compound  symmetry  system  method  remark  calculated smallest valence-to-conduction band gap at the same k-point [eV]  expt.
zincblende GaP  F-43m, #216  -  GW (G₀W₀@PBEsol)  -  2.725  smallest direct gap 2.88 eV (0 K, optical absorption)
MoTe2 (molybdenum telluride)  -  2D sheet, two layers, parallel, Te over Te  HSE06@PBE  doubtful: the step to a band edge, which was taken from another method's bands, may not hold here  1.705  -